DFT results

Experimentally, TiRh (phase not stated) has a Debye temperature of 383 K (calorimetric). We ran PBE on TiRh (space group P4/mmm) and found that its longitudinal speed of sound is 5.55 km/s, its transverse speed of sound is 2.44 km/s and its Debye temperature is 333 K.

We ran r2SCAN on rhombohedral LaRh(BO3)2 (space group R-3, No. 148) and found that its field gradient Vzz (B) is 2.73 ×10²¹ V/m², its field gradient's asymmetry (B) is 0.00, its quadrupole coupling size (B) is 2.68 MHz, its highest NQR line (B) is 1.34 MHz, its field gradient Vzz (O) is 7.66 ×10²¹ V/m² and its field gradient's asymmetry (O) is 0.88.

When monoclinic Ta2Nb4C3S3 (space group C2/c, No. 15) is calculated with r2SCAN, the states at the Fermi level is 0.43 per eV per atom.

We ran HSE06 on W4Nb3 (space group R3m) and found that its volume is 16.5 Å³/atom.

We ran r2SCAN on tetragonal Hf2ZrCu (space group P4/mmm, No. 123) and found that its elastic constant (C11) is 195 GPa, its elastic constant (C12) is 60.1 GPa, its elastic constant (C13) is 92.6 GPa, its elastic constant (C33) is 158 GPa, its elastic constant (C44) is 60.7 GPa and its elastic constant (C66) is 44.8 GPa.

When Li4TiOsO6 (space group C2) is calculated with r2SCAN, the hole mass (at 6° from [101]) is 2.6 m_e, the hole mass (along b) is 5.4 m_e and the hole mass (at 5° from [10−1]) is 28 m_e.

We ran PBEsol on rhombohedral Ba2Pt (space group R-3m, No. 166) and found that its density of states within about 0.2 eV of the Fermi level is 0.511 states/eV per atom, its mean Fermi velocity is 4.346 10⁵ m/s, its shear modulus (Hill average) is 7.02 GPa, its Young's modulus (Hill average) is 18.20 GPa, its elastic constant C11 is 36.84 GPa and its elastic constant C12 is 13.69 GPa.

We ran r2SCAN on hexagonal Ca3Gd2Bi3 (space group P63/mcm, No. 193) and found that its largest atomic moment is 7.61 μB, its magnetisation is 0.78 T, its size of the spin polarisation at Fermi level is 72 % and its lead of parallel spins over the best other order is 20 meV per magnetic atom.